Simulation summary

PET-OMat-S (machine-learned potential) gives intermetallic Ta2Ni5Pd5 (space group Pmmm) a unit cell volume (12 atoms) of 165.3 Å³.
MACE-MPA-0 (machine-learned potential) predicts that intermetallic Zr2TiV6Mn3 (space group Immm) has a cell volume V of 342.4 Å³, a number of atoms in the cell of 24 and a volume per atom of 14.27 Å³.
PBE+D3(BJ) predicts that intermetallic MgAg3 (space group P63/mmc) has a unit-cell volume of 135.9 Å³, a number of formula units Z of 2 and a volume per atom of 16.99 Å³.
r2SCAN predicts that CsF3 (cesium trifluoride) (space group R-3m) has a cell volume (hexagonal axes, Z = 3) of 231.2 Å³.
TM gives intermetallic ZrRh2 (space group Fd-3m) a unit-cell volume of 391.9 Å³, a number of formula units Z of 8 and a volume per atom of 16.33 Å³.
r2SCAN predicts that Ni4PdZn5 (space group P4/mmm) has a volume of the conventional unit cell of 120.4 Å³ and a number of formula units Z of 1.
SOGGA predicts that InAlPSb (space group R3m) has a conventional cell volume (hexagonal axes) of 645.3 Å³, a number of atoms in the cell of 24 and a volume per atom of 26.89 Å³.
rev-vdW-DF2 gives Na2Tl2OBr2 (space group I4/mmm) a cell volume V (14 atoms) of 374.6 Å³.
PBE+D3(BJ) predicts that MoSeTe (space group P63mc) has a unit-cell volume of 130.7 Å³, a number of formula units Z of 2 and a volume per atom of 21.79 Å³.
LC-ωPBE predicts that La2GeMoO8 (space group I-4) has a conventional cell volume (Z = 2) of 324.4 Å³ and a volume per atom of 13.51 Å³.
PBEsol gives C49 hafnium digermanide a unit cell volume (12 atoms) of 209.6 Å³.
PET-OMat-S (machine-learned potential) predicts that antiperovskite Mn3HgN (remark: not the ground state) has a cell volume V of 65.91 Å³ and a number of formula units Z of 1.
r2SCANh predicts that SrCu2SiSe4 (space group P21212) has a unit-cell volume of 374.6 Å³ and a number of atoms in the cell of 16.
MACE-MPA-0 (machine-learned potential) predicts that MgSO4 (magnesium sulfate) (space group I-4) has a unit cell volume (Z = 2) of 214.5 Å³ and a volume per atom of 17.88 Å³.
r2SCAN gives Hf2Zr6C7 (hafnium zirconium carbide) (space group P4332) a unit cell volume (60 atoms) of 831.0 Å³.
MACE-MPA-0 (machine-learned potential) gives intermetallic Ti3NbFe2 (space group P4/mmm) a unit cell volume of 87.17 Å³, a number of atoms in the cell of 6 and a volume per atom of 14.53 Å³.
rev-vdW-DF2 gives BaCuSe2 (barium copper selenide) (space group P4/nmm) a unit cell volume of 209.5 Å³ and a number of atoms in the cell of 8.
PET-OMAD-S (machine-learned potential) gives BaSrCuP2 (space group Cmc21) a volume of the conventional unit cell (20 atoms) of 519.1 Å³.
r2SCAN gives CaAu2In (space group Fm-3m) a unit cell volume (Z = 4) of 341.5 Å³.
r2SCAN predicts that Na2LiN (space group Fm-3m) has a conventional cell volume (Z = 4) of 207.0 Å³ and a volume per atom of 12.94 Å³.
r2SCAN gives TaW2Ge3Si3 (space group I4mm) a unit cell volume of 262.4 Å³ and a number of formula units Z of 2.
r2SCAN predicts that Nb2MoRu (space group Fm-3m) has a unit cell volume of 258.9 Å³ and a number of atoms in the cell of 16.
r2SCAN+rVV10 gives K2BrCl5 (space group C2/m) a cell volume of 457.1 Å³ and a number of formula units Z of 2.
r2SCAN+rVV10 gives chalcopyrite silver aluminum telluride a unit cell volume of 483.7 Å³ and a number of formula units Z of 4.